DFT results

| compound | symmetry | case | functional | result |
|---|---|---|---|---|
| triclinic yttrium silver oxide (Y3AgO6) | No. 2 | - | r2SCAN | ΔHf -2.96 eV atom⁻¹ |
| hexagonal LiSrPO4 | No. 169 | T = 300 K | r2SCAN | frequency at 50% cumulative lattice thermal conductivity 42 cm⁻¹; frequency at 90% cumulative lattice thermal conductivity 131 cm⁻¹ |